Ag2RhZn5 [I4/mmm, no. 139], (100)-oriented surface, slab thickness = 9.8 Å
functional: DFT (LDA)
density of electronic states g(E) within roughly 0.2 eV on either side of the Fermi level: 0.265 states/eV per atom

AuInSn [R-3m, no. 166]
functional: DFT (PBEsol)
density of electronic states g(E) within roughly 0.2 eV on either side of the Fermi level: 0.377 states/eV per atom

NbNi2Al5 [I4/mmm]
functional: DFT (PBEsol)
density of electronic states g(E) within roughly 0.2 eV on either side of the Fermi level: 0.296 states/eV per atom
Voigt–Reuss–Hill shear modulus: 92.19 GPa
E_Hill: 228.3 GPa
elastic tensor component C11: 265.6 GPa
elastic tensor component C12: 69.02 GPa
elastic tensor component C13: 100.7 GPa

CoLaSn6 [P4/mmm, no. 123]
functional: DFT (r2SCAN)
density of electronic states g(E) within roughly 0.2 eV on either side of the Fermi level: 0.778 states/eV per atom

Cd2PtSSe2 [P-3m1, no. 164]
functional: hybrid DFT (HSE06)
density of electronic states g(E) within roughly 0.2 eV on either side of the Fermi level: 0.248 states/eV per atom

MnPt5 [Cmmm, no. 65]
functional: DFT (LDA)
density of electronic states g(E) within roughly 0.2 eV on either side of the Fermi level: 1.129 states/eV per atom
DOS spin polarization near E_F: 26.05 %
max. atomic spin moment m_s: 3.446 Bohr magnetons

AlBTa [Cmcm, no. 63]
functional: vdW-DF2
density of electronic states g(E) within roughly 0.2 eV on either side of the Fermi level: 0.335 states/eV per atom

VIr3Ga2 [P4/mmm], at 5 GPa
functional: DFT (r2SCAN)
density of electronic states g(E) within roughly 0.2 eV on either side of the Fermi level: 0.431 states/eV per atom
Voigt–Reuss–Hill shear modulus: 116.2 GPa
E_Hill: 306.9 GPa
elastic tensor component C12: 141.1 GPa
elastic tensor component C13: 236.3 GPa
elastic tensor component C33: 349.0 GPa

Ga5N4P [I-4m2, no. 119], ε_biax = +1% in the (001) plane
functional: WC
density of electronic states g(E) within roughly 0.2 eV on either side of the Fermi level: 0.044 states/eV per atom

ordered Ta0.1Nb0.9 [P4/mmm, no. 123], (110)-oriented surface, slab thickness = 6.9 Å
functional: DFT (r2SCAN)
remark: doubtful
density of electronic states g(E) within roughly 0.2 eV on either side of the Fermi level: 1.327 states/eV per atom

Ni6Sc2Si [P-3m1, no. 164]
functional: DFT (PBEsol)
density of electronic states g(E) within roughly 0.2 eV on either side of the Fermi level: 0.551 states/eV per atom
Voigt–Reuss–Hill shear modulus: 42.23 GPa
E_Hill: 117.1 GPa
elastic tensor component C11: 279.1 GPa
elastic tensor component C12: 110.4 GPa
elastic tensor component C13: 126.8 GPa

HfMoNiTi [P4mm, no. 99], (110)-oriented surface, slab thickness = 4.5 Å
functional: vdW-DF-C09
remark: doubtful
density of electronic states g(E) within roughly 0.2 eV on either side of the Fermi level: 1.176 states/eV per atom

Rh6TaV [P4/mmm, no. 123]
functional: r²SCAN+SOC
density of electronic states g(E) within roughly 0.2 eV on either side of the Fermi level: 0.487 states/eV per atom

As2BaCu2 [P4/nmm, no. 129], [001]–[100] shear strain: +3.6%
functional: DFT (LDA)
density of electronic states g(E) within roughly 0.2 eV on either side of the Fermi level: 0.369 states/eV per atom
energy difference ΔE with respect to the unstrained lattice: 5.120 meV per atom
σ_shear: 2.390 GPa

ordered Sn0.5Si0.3Ge0.2 [Cm, no. 8]
functional: DFT (r2SCAN)
density of electronic states g(E) within roughly 0.2 eV on either side of the Fermi level: 0.035 states/eV per atom

AuGeZr4 [I422, no. 97]
functional: DFT (r2SCAN)
density of electronic states g(E) within roughly 0.2 eV on either side of the Fermi level: 1.107 states/eV per atom
directionally averaged bare plasma frequency: 2.958 eV
Drude plasma frequency for light polarized in the basal plane: 2.717 eV
intraband plasma frequency ω_p (E ∥ c): 3.390 eV
orientationally averaged ρλ figure of merit: 14.16 10⁻¹⁶ Ω m²
ab-plane ρ × λ: 15.49 10⁻¹⁶ Ω m²

Pd3Pt3Rh2 [C222, no. 21]
functional: PBEsol+SOC
density of electronic states g(E) within roughly 0.2 eV on either side of the Fermi level: 1.759 states/eV per atom

ZrGa2Al3 [C2/c], (001) surface, 3.9 Å film
functional: DFT (LDA)
density of electronic states g(E) within roughly 0.2 eV on either side of the Fermi level: 0.430 states/eV per atom

AuMgZnZr [F-43m, no. 216], cell parameters taken from MgZrAuAg
functional: DFT (PBEsol)
density of electronic states g(E) within roughly 0.2 eV on either side of the Fermi level: 0.425 states/eV per atom
average v_F: 5.560 10⁵ m/s

Hf4Ru5Sn [P4/mmm, no. 123]
functional: HISS
density of electronic states g(E) within roughly 0.2 eV on either side of the Fermi level: 0.080 states/eV per atom

AlOSc3 [Cmmm, no. 65]
functional: r²SCAN+D3(BJ)-ATM
density of electronic states g(E) within roughly 0.2 eV on either side of the Fermi level: 0.493 states/eV per atom

MoNbS6W [Cm, no. 8], cell parameters taken from NbWMoSe6
functional: rVV10
density of electronic states g(E) within roughly 0.2 eV on either side of the Fermi level: 0.285 states/eV per atom

YNi2Ge [P63/mmc]
functional: DFT (PBEsol)
density of electronic states g(E) within roughly 0.2 eV on either side of the Fermi level: 0.640 states/eV per atom
Voigt–Reuss–Hill shear modulus: 50.88 GPa
E_Hill: 131.2 GPa
elastic tensor component C11: 242.3 GPa
elastic tensor component C12: 105.8 GPa
elastic tensor component C13: 65.18 GPa

IrRh [Pmmn, no. 59], (110)-oriented surface, slab thickness = 4.4 Å
functional: hybrid DFT (HSE06)
remark: doubtful
density of electronic states g(E) within roughly 0.2 eV on either side of the Fermi level: 0.995 states/eV per atom

Cu2In2Pd [R-3m, no. 166]
functional: DFT (r2SCAN)
density of electronic states g(E) within roughly 0.2 eV on either side of the Fermi level: 0.251 states/eV per atom

CaMg2Ag2 [I4/mmm], +2% biaxial strain in the (100) plane
functional: SCAN
density of electronic states g(E) within roughly 0.2 eV on either side of the Fermi level: 0.461 states/eV per atom

Hf3CN2 [I4/mmm], on the lattice of Ti3CN2
functional: DFT (PBEsol)
density of electronic states g(E) within roughly 0.2 eV on either side of the Fermi level: 0.199 states/eV per atom

TiNb3CN3 [P3m1], -3.6% uniaxial strain along [11-20]
functional: DFT (r2SCAN)
density of electronic states g(E) within roughly 0.2 eV on either side of the Fermi level: 0.385 states/eV per atom
energy difference ΔE with respect to the unstrained lattice: 13.98 meV per atom
uniaxial stress (tension positive): -12.04 GPa

CoRh2, (0001)-oriented film, ~13 Å thick ({111} of the parent cubic lattice), outermost Rh replaced by Ru
functional: MS-PBEl
density of electronic states g(E) within roughly 0.2 eV on either side of the Fermi level: 1.201 states/eV per atom
DOS spin polarization near E_F: -18.50 %
max. atomic spin moment m_s: 1.879 Bohr magnetons

CuNi2 [I4_1/amd, no. 141], (001)-oriented surface, slab thickness = 10.5 Å
functional: DFT (r2SCAN)
density of electronic states g(E) within roughly 0.2 eV on either side of the Fermi level: 0.899 states/eV per atom
max. atomic spin moment m_s: 0.704 Bohr magnetons

CaGaIrSn [Cmc2_1, no. 36], (010)-oriented surface, slab thickness = 10.5 Å
functional: r²SCAN+SOC
remark: doubtful
density of electronic states g(E) within roughly 0.2 eV on either side of the Fermi level: 0.495 states/eV per atom

Ba2MnO6Se [P4/mmm, no. 123]
functional: BEEF-vdW
remark: not the ground state
density of electronic states g(E) within roughly 0.2 eV on either side of the Fermi level: 0.111 states/eV per atom
DOS spin polarization near E_F: 45.71 %
max. atomic spin moment m_s: 3.035 Bohr magnetons